Crystal; Symmetry; System; Method; Remark; Result
CuAu-ordered Ga₀.₅Al₀.₅As; -; point defect As_Ga; DD-RSH-CAM; -; emission linewidth at 300 K for electron capture by the +1 charge state 0.22 eV
cubic GaP(110) on top of tetragonal RbAgO(110); -; -; r2SCAN+rVV10; -; "interfacial work of separation 0.353 J/m²; shortest film–substrate distance 3.01 angstrom; dipole-induced potential shift at the interface 1.64 eV"
In₅Cu; I4/mcm; -; r²SCAN; -; "average Bader charge of Cu -0.32 e; average Bader charge of In 0.06 e"
YbPbF₇; P2₁; -; HSE; -; computed band-gap energy 4.96 eV
Zn₄Pd₂Sr₃; C2/m; -; r²SCAN; -; "Im ε_inter at ħω = 0.5 eV 73; Im ε_inter at ħω = 0.75 eV 28; Im ε_inter at ħω = 1 eV 18; Im ε_inter at ħω = 1.25 eV 16; Im ε_inter at ħω = 1.5 eV 14; Im ε_inter at ħω = 2 eV 9.0"
amorphous Ge36Te42Se22; -; -; r2SCAN+rVV10; a learned potential made the glass; "average Born effective charge of Ge 2.23 e; average Born effective charge of Se -1.84 e; average Born effective charge of Te -0.95 e"
Au₅RhY₆; Immm; -; r²SCAN; -; "Y 4d contribution to N(E_F) in states per eV per Y atom 0.68; Rh 4d contribution to N(E_F) in states per eV per Rh atom 0.40; Au 5d contribution to N(E_F) in states per eV per Au atom 0.095"
AlPdMg₂; P4/mmm; uniaxial [100] strain of -2.4%; MACE-MPA-0 (machine-learned potential); -; volume per atom 17.2 A^3/atom
AlGa₂BAs₄; P-42m; -; SCAN+rVV10; -; hole conductivity effective mass (directional harmonic mean) 0.181 m0
TiAl3-type Pd₃V; -; -; AM05; -; magnetic moment per atom 0.04 μ_B/atom
InAsF₆; R-3; p-type carriers; HSE06+SOC; The holes are so heavy that they may hop rather than move in bands, which the calculation assumes; "(PF/τ)_max (300 K) 21 ×10¹⁰ W/(m K² s); (PF/τ)_max (600 K) 29 ×10¹⁰ W/(m K² s); (PF/τ)_max (900 K) 31 ×10¹⁰ W/(m K² s)"
Rb5As2I2; Cmce; -; r2SCAN+rVV10; -; volume per atom 40.9 A^3/atom
(001) NbGaO₄ surface; C2/m; 2 O termination above Ga, from the bulk band edges; HSE; -; surface ionization potential 8.22 eV
GaBa₂Si; Amm2; -; PBEsol+D3(BJ); -; "average DOS within approximately ±0.2 eV of the Fermi level 0.798 states/eV per atom; Fermi-surface average of v_F 2.356 10⁵ m/s"
CuZnHf₄; P4/mmm; -; vdW-DF-cx; -; volume per atom 18.6 A^3/atom
Bi₂CeCs₂Se₆; C2/m; -; r2SCAN+rVV10; -; "Bi 6s-band center vs. VBM (occupied states) -9.77 eV; electron occupation of the 6p subshell per bismuth atom 2.2; electron occupation of the 4p subshell per selenium atom 4.7; Se 4p-band center vs. VBM (occupied states) -1.51 eV"
ZrSrBa₅O₈; Immm; -; r²SCAN; -; "maximum phonon frequency at Γ (simulation cell) 548.5 1/cm; ΔE_mix vs. Fm-3m Sr₆ZrO₈ and Fm-3m Ba₆ZrO₈ 12.29 meV atom⁻¹"
Zr₅Ge₄; P4₁2₁2; point defect V_Ge×, Wyckoff position 8b (0.14, 0.8, 0.92), in the Ge-rich limit; r²SCAN; -; "E_f (unrelaxed) 3.67 eV; variation of the total magnetic moment 0.0 μ_B"
Mg₄La₅Ca; P4/mmm; -; r²SCAN; -; "plasma frequency ω_p 2.29 eV; root-mean-square Fermi velocity 2.85 ×10⁵ m/s; ρ_0 × λ 31.2 ×10⁻¹⁶ Ω m²; lowest plasma frequency ω_p 0.60 eV; maximum plasma energy ħω_p 2.77 eV; ρλ along the most favorable axis 21.7 ×10⁻¹⁶ Ω m²"
AuSmGe; Cmc2₁; under biaxial strain of -3% in the (0001) plane; SevenNet-0 (machine-learned potential); -; volume per atom 22.3 A^3/atom
Y5Rh2In4; Pbam; (110) surface, ending in 2 In over Rh; r²SCAN; -; workfunction 3.93 eV
SnBaK₂Te₄; I-42m; -; HSE; -; "computed direct band gap 1.57 eV; computed band gap in the presence of spin-orbit coupling 1.48 eV; computed minimum vertical band gap in the presence of SOC 1.52 eV"
ZrRb₂Cl₆; P-3m1; -; CAM-B3LYP; -; computed band-gap energy 7.95 eV
VAlO₄; P2/c; -; r²SCAN; -; "wavenumber of the lowest-lying optical phonon at the Brillouin zone centre (negative if imaginary) 127.1 1/cm; direction-averaged optical dielectric constant 6.269; directionally averaged long-wavelength refractive index 2.504"